Simulation summary

HSE gives F on O's site next to Ga on Ge's site in rutile GeO2 [P42/mnm] a total magnetisation (charge state 0) of 0 μB.

LDA (VWN) predicts that PtRhRuNb [Pmmm, no. 47] has a DOS near EF (about ±0.2 eV) of 0.563 states/eV per atom and an average Fermi velocity of 5.073 10⁵ m/s.

r2SCAN+U predicts that NbMnLaCaO6 [Pc, no. 7] has an antiferromagnetic ordering temperature of 9.7 K, a mean-field ordering temperature of 16 K and a Curie-Weiss temperature θCW of -38 K.

HSE predicts that Bi2Ba2O5 [Ima2, no. 46] (-1.5% biaxial strain in the (001) plane) has a cell volume per atom of 19.4 Å³ per atom.

r²SCAN predicts that tetragonal triuranium silicide has a number of electrons in occupied 6d states per U atom of 2.7, a DOS-weighted average of E − EF over occupied U 6d states of -2.38 eV, a number of electrons in occupied 5f states per U atom of 3.0, a DOS-weighted average of E − EF over occupied U 5f states of -0.95 eV, a number of electrons in occupied 3p states per Si atom of 2.2 and a DOS-weighted average of E − EF over occupied Si 3p states of -2.78 eV.

r2SCAN and HSE06 predicts that YbRbO2 [R-3m, no. 166] has a band center of the strongest IR absorption of 254 cm⁻¹, a maximum IR mode intensity of 1761 km/mol, a combined IR intensity of all vibrational modes of 2307 km/mol and a frequency of the highest polar LO mode of 509 cm⁻¹.

r²SCAN predicts that Ba4Ag [Pm-3m] has a ΔEf of -0.07 eV/atom.

r2SCAN+rVV10 gives the F-43m SiGe(110)/P63mc AlN(11-20) interface an ideal work of separation of 1.95 J m⁻², a shortest nearest-neighbour distance across the interface of 1.79 angstrom and an interfacial dipole shift of 1.42 eV.

r²SCAN predicts that Au7Mg12Ba2 [P-6, no. 174] has an electronic density of states at the Fermi level N(EF) of 0.44 per eV per atom.

r2SCAN+U gives tetragonal Ruddlesden–Popper Mn2Ca3O7 a B/G of 1.62, a longitudinal elastic wave velocity (vl) of 8.53 km s⁻¹, a vt of 4.97 km s⁻¹, an average sound velocity of 5.51 km s⁻¹, a Debye temperature of 737 K and a κph,min of 2.1 W/(m K).

GGA-PBEsol predicts that Al2In3P2As3 [Imm2, no. 44] has a calculated width of the largest electronic gap close to EF of 0.670 eV and a calculated ε(lowest unoccupied) − ε(highest occupied) of 0.670 eV.

r²SCAN predicts that ZnNdB5O10 [P21/c, no. 14] (remark: 4f levels left out) has a calculated energy gap of 5.96 eV.

r²SCAN predicts that Al5Ni3Y2 [Cmc21, no. 36] has a mean Bader charge on yttrium atoms of 1.55 e, a mean Bader charge on nickel atoms of -2.63 e and a mean Bader charge on aluminum atoms of 0.96 e.

r²SCAN gives RhAuZn2 [P4/mmm] a number of electrons in occupied 4d states per Rh atom of 8.8, a DOS-weighted average of E − EF over occupied Rh 4d states of -2.40 eV, a number of electrons in occupied 5d states per Au atom of 9.8, a DOS-weighted average of E − EF over occupied Au 5d states of -5.26 eV, a number of electrons in occupied 3d states per Zn atom of 10 and a DOS-weighted average of E − EF over occupied Zn 3d states of -7.52 eV.

r²SCAN gives K2NiF4-type C2S an ε∞ of 3.50, an ionic dielectric constant of 11.3, an optical refractive index of 1.87, a n_max − n_min of 0.006, a sub-bandgap reflectance of 0.092 and an electronic polarizability of 8.02 Å³ per formula unit. Experiment gives Ca2SiO4 (β (larnite), P21/c) a refractive index of 1.715 (at 589 nm). Experiment gives Ca2SiO4 (β, P21/c) a size of the birefringence of 0.016.

r2SCAN+U predicts that AlFeCu2O4 [P-3m1, no. 164] (at 300 K) has a lattice contribution to the thermal conductivity parallel to a of 24 W/(m K), a κL,b of 24 W/(m K) and a lattice part of the thermal conductivity along c of 42 W/(m K).

r²SCAN predicts that C14 Mg2Tm has an electronic density of states at the Fermi level N(EF) of 0.81 per eV per atom.

r²SCAN gives GaAuMgCa [Amm2, no. 38] a bare conduction-electron plasma energy Ep of 4.28 eV, a minimum unscreened plasma energy over polarizations of 3.77 eV, a lowest plasmon energy ħω_pl of 11.32 eV, a −ε′/ε″ (633 nm) of 0.07, a percentage of solar radiation absorbed by an opaque slab of 37 % and a VLT (10 nm film) of 24 %.

r2SCAN + SOC gives Ta6Mg3O11 [P-3m1, no. 164] a valence-band spin splitting of 0.00 meV, a spin-splitting parameter α of the valence band of 0.00 eV Å, a magnitude of the conduction-band spin splitting of 0.00 meV and a spin-splitting strength α in the conduction band of 0.00 eV Å.

PBE0 gives an Al–Ba defect pair (AlHf–BaHf) in monoclinic hafnia a metastable (2-/3-) defect level above the top of the valence band of 2.68 eV.

r²SCAN predicts that La3ScGe2 [Immm] has an average imaginary part of the interband relative permittivity (800–2500 nm) of 25.

r2SCAN+U gives brownmillerite GaFeCa2O5 a shear modulus G of 64.9 GPa, a modulus of elasticity in tension of 169 GPa, a Poisson ratio of 0.30, a density of 4.28 g/cc, a bulk modulus B of 140 GPa and a universal elastic anisotropy (AU) of 0.05.

r2SCAN+U predicts that MnPbLi4O6 [C2, no. 5] has a shear modulus G of 48.2 GPa, a modulus of elasticity in tension of 123 GPa, a Poisson ratio of 0.28, a density of 5.51 g/cc, a bulk modulus B of 90.7 GPa and a universal elastic anisotropy (AU) of 2.6.

r²SCAN predicts that PbZr3O8 [C222, no. 21] has a ΔEf of -2.98 eV/atom.

r2SCAN+SOC gives a neutral I vacancy defect (VI) in Mo3Se3I [R-3, no. 148] (28-atom cell) a DOS near EF (about ±0.4 eV) of 0.465 states/eV per atom.

r2SCAN+rVV10 gives Cd3Pr2Sb4 [I4/mmm, no. 139] (remark: 4f levels left out) a calculated energy gap of 0.00 eV.

WC predicts that Ga6LaCa2 [P6/mmm, no. 191] has a DOS near EF (about ±0.2 eV) of 0.520 states/eV per atom.

r2SCAN + SOC gives MnRh2Cu [P4/mmm] a spin magnetization μ₀M of 0.94 T.

r²SCAN gives Mg2YSr [P4/mmm, no. 123] a number of electrons in occupied 4d states per Y atom of 2.6 and a DOS-weighted average of E − EF over occupied Y 4d states of -1.05 eV.

r²SCAN gives Sn3CuRh4Sr2 [P-4m2, no. 115] a number of electrons in occupied 4d states per Rh atom of 8.6, a DOS-weighted average of E − EF over occupied Rh 4d states of -2.23 eV, a number of electrons in occupied 3d states per Cu atom of 9.8, a DOS-weighted average of E − EF over occupied Cu 3d states of -2.40 eV, a number of electrons in occupied 5s states per Sn atom of 1.5 and a DOS-weighted average of E − EF over occupied Sn 5s states of -7.89 eV.

r2SCAN+rVV10 gives PtS2 monolayer supported on Ta(100) (remark: the sheet didn't stay whole) an unrelaxed work of adhesion of 6.219 J m⁻², a height of the monolayer above the substrate surface of 1.643 angstrom, a WF of the contact of 3.978 eV and a shift of the vacuum level caused by the 2D overlayer of 1.536 eV.

r2SCAN+rVV10 predicts that Zr2HfS3Se3 [R3, no. 146] (remark: doubtful: it includes the strain energy of another functional's geometry) has a ΔEf of -1.72 eV/atom.